Compound & Space group & System & Theory & Result \\
\hline
AgCu$_{2}$MgO$_{2}$(SeO$_{4}$)$_{2}$ & P1 & - & r²SCAN & E$_{f}$ -0.88 eV atom⁻¹ \\
BiBO$_{3}$ & P2$_{1}$/c & vacant Bi site (Va$_{\mathrm{Bi}}$) & r2SCAN with HSE06 band edges & (2−/3−) level relative to the valence band maximum 1.33 eV; (2−/3−) level's depth below the conduction band minimum 3.10 eV \\